{"formula": "RbCuZrSe3", "sg": "Cmcm", "xc": "DFT-HSE06", "cell volume V [Å³]": 618.0, "number of formula units Z": 4}